{"compound": "CaAgTeF", "space_group": "P4/nmm, No. 129", "method": "hybrid DFT (HSE06)", "ion-clamped dielectric constant": 5.85, "refractive index": 2.42, "double refraction": 0.264, "reflectivity below the band gap": 0.172, "α_e [Å³ per formula unit]": 12.3}
{"compound": "InSbO3", "space_group": "R-3", "method": "hybrid DFT (HSE06)", "computed minimum direct energy gap [eV]": 4.27, "computed band-gap energy (incl. SOC) [eV]": 4.20, "computed smallest same-k valence-to-conduction gap with SOC [eV]": 4.26}
{"compound": "FeIr5In4", "space_group": "P4/mmm, No. 123", "method": "DFT (r2SCAN)", "abs(m_spin) on Fe (SOC) [μ_B]": 3.39}
{"compound": "Ga5N3As2", "space_group": "Cm", "method": "DFT (r2SCAN)", "mean atomic volume [Å^3/atom]": 15.2}
{"compound": "CsRbGeCl4", "space_group": "I4mm, No. 107", "method": "r2SCAN+rVV10", "magnitude of the Rb quadrupole coupling constant [MHz]": 6.89, "position of the highest-frequency peak in the rubidium NQR spectrum [MHz]": 3.44, "Ge-site V_zz [×10²¹ V/m²]": -0.71, "germanium electric field gradient (EFG) asymmetry parameter": 0.00, "magnitude of the Ge quadrupole coupling constant [MHz]": 3.34, "position of the highest-frequency peak in the germanium NQR spectrum [MHz]": 0.557}
{"compound": "Na3Pa2NpTe6", "space_group": "C2/m, No. 12", "method": "r2SCAN+rVV10", "abs(m_spin) on Pa (SOC) [μ_B]": 1.33, "abs(m_spin) on Np (SOC) [μ_B]": 3.75}
{"compound": "La3Ni2Zn7", "space_group": "R-3m, No. 166", "method": "DFT (r2SCAN)", "real dielectric function ε_1(633 nm)": -6.2, "imaginary part of the dielectric function at 633 nm": 26}
{"compound": "SrTiO3(110)/Si(110) interface, lattice match 2", "measured": "the interface of Si with SrTiO3: valence band offset 2.12 eV (in size, (001) face, face is that of the Si substrate), conduction band offset 0 eV (in size, photoemission)", "method": "r2SCAN+rVV10 with HSE06 band edges", "valence band offset E_v(SrTiO3) − E_v(Si) [eV]": -3.03, "conduction band offset E_c(SrTiO3) − E_c(Si) [eV]": -0.806}
{"compound": "Li5Al2", "space_group": "C2/c", "method": "DFT (r2SCAN)", "formation energy from the elements [eV/atom]": -0.12}
{"compound": "SrLa2Pt9", "space_group": "R-3m, No. 166", "method": "DFT (r2SCAN)", "N(E_F) [per eV per atom]": 0.69}
{"compound": "MgIn2N2", "space_group": "R-3m", "method": "DFT (r2SCAN)", "phonon cutoff frequency [cm-1]": 570, "maximum longitudinal phonon frequency at the Gamma point [cm-1]": 547, "first moment of the normalized phonon density of states [cm-1]": 287, "Debye temperature Θ_D based on the mean phonon frequency ⟨ω⟩ [K]": 551, "max. phononic bandgap width [cm-1]": 0, "zero-point energy (ZPE) [meV/atom]": 53.4}
{"compound": "Sr2SiCN4", "space_group": "C2/m, No. 12", "method": "WC", "electron effective mass [m_0]": 0.57}
{"compound": "a-Ti19.3Hf12.3Ge1.7O66.7", "method": "r2SCAN+rVV10", "remark": "a learned potential made the glass", "volumetric mass density [g/cm^3]": 6.03}
{"compound": "Ag2Cr2SiS6", "space_group": "C2/m, No. 12", "system": "(010) surface, 10.2 Å film", "method": "DFT-PBEsol", "remark": "not the ground state", "E_surf [J m-2]": 0.72}
{"compound": "Mg3ZnO4", "space_group": "Pm-3m", "system": "Al on Mg's site", "method": "DD-RSH-CAM", "donor level (+/0) above E_v [eV]": 6.14, "donor level (+/0) below E_c [eV]": 0.03}
{"compound": "cubic Laves phase CaPt2", "method": "DFT (r2SCAN)", "bulk modulus B_0 [GPa]": 148}